Simulation summary

When HfSi<sub>7</sub>C<sub>8</sub> (Pm) is calculated with PET-OMAD-S (machine-learned potential), the cell volume V (Z = 1) is 176.2 Å³ and the volume per atom is 11.01 Å³.

We ran r²SCAN on Na<sub>4</sub>TlCe<sub>3</sub>S<sub>8</sub> (R-3m) and found that its cell volume V (hexagonal axes, Z = 3) is 1167 Å³ and its volume per atom is 24.32 Å³.

We ran GGA-PBEsol on FeMnCo<sub>2</sub>Ni<sub>8</sub> (P-31m) and found that its cell volume V is 126.9 Å³, its number of formula units Z is 1 and its volume per atom is 10.57 Å³.

When LuAgO (P4/nmm) is calculated with r²SCAN, the cell volume V (6 atoms) is 104.0 Å³.

When ZrNbSe4 (P2/m) is calculated with vdW-DF, the cell volume V is 156.5 Å³ and the number of atoms in the cell is 6.

When Mg<sub>3</sub>Cu<sub>4</sub>Sn (I4/mmm) is calculated with r²SCAN, the cell volume V is 247.4 Å³ and the number of formula units Z is 2.

When Nb<sub>4</sub>SiC<sub>3</sub> MAX phase is calculated with r²SCAN, the cell volume V is 201.3 Å³ and the number of atoms in the cell is 16.

When Cs<sub>2</sub>SrSn<sub>2</sub>S<sub>4</sub> (C2/m) is calculated with LDA, the cell volume V is 538.5 Å³, the number of formula units Z is 2 and the volume per atom is 29.92 Å³.